Computed values

[MACE-MPA-0 (machine-learned potential)] Hf3Ru6In2Ga in Immm, no. 71: incompressibility = 191 GPa
[AM05] LiAgS in F-43m, no. 216: incompressibility = 58 GPa
[r²SCAN+U] manganese metagermanate ilmenite: incompressibility = 184 GPa
[r²SCAN+D4] LiZrAs in P4/nmm, no. 129: incompressibility = 92 GPa
[DFT-r2SCAN] BaIrSbO6 in P312, no. 149: incompressibility = 96 GPa
[AM05] Cu2ZnCl4 in P-42m, no. 111: incompressibility = 26 GPa
[DFT-r2SCAN] Y3Pt2Sn3 in Cmcm, no. 63: incompressibility = 100 GPa
[DFT-PBEsol] FeRh7 in I4/mmm, no. 139: incompressibility = 271 GPa
[DFT-r2SCAN] La3MnAl3Sn2 in P-62m, no. 189: incompressibility = 64 GPa
[DFT-r2SCAN] V6IrPt in Pm-3, no. 200: incompressibility = 246 GPa
[DFT-HSE06] Tl2MnGeTe4 in I-42m, no. 121: incompressibility = 21 GPa
[PET-OMat-S (machine-learned potential)] Fe6AlGaSi4 in P6/mmm, no. 191: incompressibility = 173 GPa
[DFT-PBEsol] Ga3AlSb2As2 in Pm, no. 6: incompressibility = 60 GPa
[PET-OMat-S+D3(BJ) (machine-learned potential)] LiCd2GaSe3S in Cc, no. 9: incompressibility = 44 GPa
[DFT-PBEsol] HgAl2O4 in P-42m, no. 111: incompressibility = 106 GPa
[DFT-r2SCAN] Zr3NiCu2 in Cmmm, no. 65: incompressibility = 128 GPa
[r²SCAN+rVV10] NH4B6PO10(OH)4·H2O in P-1: incompressibility = 27 GPa
[DFT-r2SCAN] MgPd2As in Pnma, no. 62: incompressibility = 115 GPa
[DFT-r2SCAN] Hf2BN in Cmcm, no. 63: incompressibility = 231 GPa
[DFT-PBEsol] ZrW2Si2 in P4/mbm, no. 127: incompressibility = 207 GPa
[r²SCAN+rVV10] Li2TeO3 in C2/c: incompressibility = 27 GPa
[DFT-r2SCAN] Ti4VRh3 in I4/mmm, no. 139: incompressibility = 195 GPa
[r²SCAN+U] AlTi15O32 in Fmmm, no. 69: incompressibility = 226 GPa
[DFT-r2SCAN] YAgPb in P-62m, no. 189: incompressibility = 73 GPa